Computed values

alpha-cristobalite SiO₂ [P4₁2₁2] by rigid-ion Morse (force field) => unit cell volume (Z = 4) 159.4 Å³
Ta₃NbGa₂C [Fd-3m] by r²SCAN => unit cell volume 1676 Å³, number of formula units Z 16
Tl2BeIn4F8 [P-4n2] by r2SCAN+rVV10 => unit cell volume 628.8 Å³, number of formula units Z 2, volume per atom 20.96 Å³
B₄P₃N [P-43m] by GGA-PBE => unit cell volume (8 atoms) 81.71 Å³, volume per atom 10.21 Å³
HfTi2O6 [Pbcn] by r²SCAN => unit cell volume (Z = 4) 375.5 Å³
Ba2S3 [P-1] by GGA-PBEsol => unit cell volume (Z = 1) 143.5 Å³, volume per atom 28.70 Å³
SrCa₇Mn₆Fe₂O₂₄ [Amm2] by r2SCAN+U => unit cell volume 843.2 Å³, number of formula units Z 2, volume per atom 10.54 Å³
Sr2CdS3 [Immm] by r²SCAN => unit cell volume 301.3 Å³, number of atoms in the cell 12
RbEuCl₃ [Pnma] by r²SCAN => unit cell volume 660.4 Å³, number of atoms in the cell 20, volume per atom 33.02 Å³
Ni₂PdSn₄ [C2/m] by r²SCAN => unit cell volume 262.2 Å³, number of formula units Z 2
InGa₄N₅ [C2/m] by MACE-MPA-0+D3(BJ) (machine-learned potential) => unit cell volume 201.8 Å³, number of formula units Z 2
Ni₅CuAl₄ [P4/mmm] by r²SCAN => unit cell volume (Z = 1) 115.5 Å³
ScBiO4 [Cmmm] by SCAN => unit cell volume 154.9 Å³, number of formula units Z 2
SrPtCuZn [R3m] by HSE => unit cell volume (hexagonal axes) 263.0 Å³, number of atoms in the cell 12
Cs₂LiAgBrCl₃ [Pmm2] by MACE-MPA-0 (machine-learned potential) => unit cell volume (Z = 1) 265.3 Å³
Ba3HSi5B7O24 [P1] by r²SCAN => unit cell volume (40 atoms) 467.2 Å³
Fe₂CoNi₃ [Cmmm] by r2SCAN+rVV10 => unit cell volume 130.7 Å³, number of formula units Z 2, volume per atom 10.90 Å³
Ta4Ir5Bi5 [I-4] by r²SCAN => unit cell volume 625.5 Å³, number of formula units Z 2
CuAl5 [Cmmm] by EAM (force field) => unit cell volume 172.5 Å³, number of formula units Z 2
Mg2SeS [P-6m2] by r2SCAN+rVV10 => unit cell volume 227.3 Å³, number of formula units Z 3
Mn₅Ni₁₀In₄Sb [R-3m] by GGA-PBE => unit cell volume (hexagonal axes, 60 atoms) 829.8 Å³, volume per atom 13.83 Å³
KBaCo₂O₄ [I-4] by HSE => unit cell volume 243.5 Å³, number of atoms in the cell 16
Co₉O [P-3m1] by GGA-PBE => unit cell volume 221.6 Å³, number of formula units Z 2
HfSn2O6 [P-31m] by r2SCAN-L => unit cell volume 109.3 Å³, number of formula units Z 1